Simulation summary

compound; space group; functional; mean atomic volume [Å³ per atom]
SnPdRhLa; P6̄m2, #187; DFT-r2SCAN; 22
IrLa₂; Pnnm, #58; DFT-r2SCAN; 34
ScAl2Ge2; P-3m1; DFT-r2SCAN; 19
ZnCd₂Se₃; Imm2, #44; DFT-HSE06; 27